DFT-r2SCAN predicts that B2 Mn4 Si1 W1 (No. 140) has a conventional cell volume of 360.3 Å³, a number of atoms in the cell of 32 and a volume per atom of 11.26 Å³.
DFT-r2SCAN predicts that Ag2 Mg1 Sn1 (No. 225) has a cell volume of 311.5 Å³ and a number of formula units Z of 4.
DFT-r2SCAN predicts that Cr5 P3 Zr1 (No. 11) has a unit cell volume of 239.6 Å³, a number of formula units Z of 2 and a volume per atom of 13.31 Å³.
r2SCAN+rVV10 gives In3 Se6 Sm2 Tm1 (No. 12) a conventional cell volume of 681.6 Å³ and a number of atoms in the cell of 24.
mBEEF gives Br1 Cs2 I1 O1 Rb2 (No. 107) a unit cell volume (14 atoms) of 598.7 Å³ and a volume per atom of 42.77 Å³.
rev-vdW-DF2 gives C2 Ge5 Sn1 (No. 156) a volume of the unit cell (16 atoms) of 294.1 Å³ and a volume per atom of 18.38 Å³.
DFT-PBEsol gives LiYIn2 (Cmcm) a unit cell volume of 357.6 Å³ and a number of formula units Z of 4.
r2SCAN+D3(BJ)-ATM gives As4 Ba4 Hg1 Zn3 (No. 1) a cell volume V of 344.9 Å³ and a number of formula units Z of 1.
DFT-PBEsol gives B2 Li1 O6 Sb1 (No. 148) a unit cell volume (hexagonal axes) of 288.6 Å³ and a number of atoms in the cell of 30.
DFT-PBE gives Cr1 O3 Sm1 (No. 167) a unit cell volume (hexagonal axes) of 341.4 Å³, a number of atoms in the cell of 30 and a volume per atom of 11.38 Å³.
DFT-PBE gives Al5 Mg3 (No. 38) a cell volume (Z = 2) of 296.9 Å³.
revPBE+D3(BJ) gives Cd1 Hg2 Te3 (No. 44) a unit cell volume (12 atoms) of 416.8 Å³.
DFT-PBE predicts that cubic perovskite PbMoO3 (Pm-3m) has a volume of the unit cell of 64.99 Å³, a number of formula units Z of 1 and a volume per atom of 13.00 Å³.
DFT-PBEsol predicts that rocksalt ZrN has a unit cell volume of 94.34 Å³ and a number of formula units Z of 4.
MACE-MPA-0 (machine-learned potential) predicts that C4 Ge3 Si2 Sn3 (No. 1) (remark: doubtful: it relaxed to a cell whose proportions differ from the given one's by over 8%) has a unit-cell volume of 206.9 Å³ and a number of formula units Z of 1.
DFT-PBEsol gives Ga1 Mg1 Mn2 Ni4 (No. 166) a unit-cell volume (hexagonal axes) of 288.7 Å³ and a number of formula units Z of 3.
DFT-PBEsol gives Al4 Co1 Ir2 (No. 123) a unit cell volume of 99.57 Å³ and a number of atoms in the cell of 7.
PET-OMat-S (machine-learned potential) gives Hf1 O8 Ti2 Zr1 (No. 1) a volume of the conventional unit cell of 133.5 Å³ and a number of formula units Z of 1.
DFT-PBE predicts that Al5P2As3 (R3m) has a conventional cell volume (hexagonal axes) of 672.4 Å³, a number of atoms in the cell of 30 and a volume per atom of 22.41 Å³.
DFT-r2SCAN gives N2 Y3 (No. 166) a volume of the unit cell (hexagonal axes, 15 atoms) of 277.8 Å³.
SevenNet-l3i5 (machine-learned potential) predicts that AuHgPb8 (C222) has a unit cell volume of 611.9 Å³, a number of atoms in the cell of 20 and a volume per atom of 30.59 Å³.
SevenNet-0 (machine-learned potential) gives Ga2 Ge1 Te4 (No. 119) a conventional cell volume of 403.8 Å³ and a number of atoms in the cell of 14.
r2SCAN+D3(BJ) predicts that Hf2 P1 S2 (No. 166) has a unit cell volume (hexagonal axes, Z = 3) of 304.8 Å³ and a volume per atom of 20.32 Å³.
DFT-HSE06 predicts that PbP2O6 (C2/m) has a volume of the conventional unit cell (Z = 2) of 271.2 Å³.